Computed values

Compound; Theory; Remark; Result
NbTe2(10-1)/Dy2O3(110) stack; r²SCAN+rVV10; this method failed a lab check: work of separation; interfacial work of separation 0.52 J m-2
Rh(111) bonded to WB(112); r²SCAN+rVV10; this method failed its lab check; "interfacial work of separation 4.89 J m-2; adhesion work (no more than twice the surface energy of the metal) 4.89 J m-2; θ_c 34 degrees"
Pm-3m Sc3InN(110) on Fd-3m La2Hf2O7(110); r²SCAN+rVV10; this method failed a lab check: work of separation; interfacial work of separation 1.32 J m-2
Rh(111)/HoTl(111) stack; r²SCAN+rVV10; -; "interfacial work of separation 3.79 J m-2; minimum interfacial distance 2.60 Å; CPD 2.29 eV"
As2Te3(100)/hexagonal CdS(10-10) stack; r²SCAN+rVV10; -; "interfacial work of separation 0.249 J m-2; minimum interfacial distance 3.50 Å; interfacial dipole energy -0.295 eV"
PrNbO4(010)/TiO2(100) (P4_2/mnm) stack; r²SCAN+rVV10; -; "interfacial work of separation 0.946 J m-2; minimum interfacial distance 1.78 Å; interfacial dipole energy -0.720 eV"
Pbcm CaNb2O4(010) on R-3m LiCoO2(0001); r²SCAN+rVV10; -; "interfacial work of separation 2.62 J m-2; minimum interfacial distance 2.03 Å; interfacial dipole energy 0.78 eV"
Ag(001) bonded to V-terminated V3Si(111); r²SCAN+rVV10; -; "interfacial work of separation 2.65 J m-2; adhesion work (no more than twice the surface energy of the metal) 2.59 J m-2; θ_c 0 degrees; interfacial distance 1.82 Å"